Simulation summary

r²SCAN gives TiRh6Zn5 [#65] an electrons per atom (filled shells, Ti 3d) of 2.7, a band centre from the Fermi level (filled shells, Ti 3d) of -2.68 eV, an electrons per atom (filled shells, Rh 4d) of 8.6, a band centre from the Fermi level (filled shells, Rh 4d) of -2.25 eV, an electrons per atom (filled shells, Zn 3d) of 10 and a band centre from the Fermi level (filled shells, Zn 3d) of -6.84 eV. r²SCAN+rVV10 shifted to the HSE06 gap gives Sr5SnS6 [#12] a refractive index at long wavelengths of 2.29, an electronic permittivity of 5.23, a refractive index at 589 nm of 2.42, a birefringence at long wavelengths of 0.003, a birefringence at 589 nm of 0.005 and a Abbe number of 13. HSE gives ordered HgSe0.75Te0.25 [#160] (biaxially strained by +1.2% in the (11-20) plane) a calculated band gap of 0.0 eV. HSE predicts that the (C_{N} + Hf_{Al}) complex in aluminum nitride has a binding energy (positive if they attract) (C_N(+1) + Hf_Al(+1) + h⁺ → C_N–Hf_Al(+3)) of -0.33 eV, a binding energy (positive if they attract) (C_N(0) + Hf_Al(+1) → C_N–Hf_Al(+1)) of 0.32 eV, a binding energy (positive if they attract) (C_N(-1) + Hf_Al(+1) → C_N–Hf_Al(0)) of 0.96 eV and a binding energy (positive if they attract) (C_N(-1) + Hf_Al(0) → C_N–Hf_Al(-1)) of 0.31 eV.